[r2SCAN+U] TiFe2Ba3O9 (P-3m1, No. 164): net moment = 0.54 μB/atom
[r2SCAN+rVV10] Re2Se3S (P-1, No. 2): net moment = 0.00 μB/atom